First-principles data

| Compound | Symmetry | Functional | Volume per atom [A^3/atom] |
|---|---|---|---|
| Au1 Li1 Po1 | P63/mmc | r²SCAN+rVV10 | 25.0 |
| Gd2SnO2Br4 | P-3m1 | r2SCAN | 26.1 |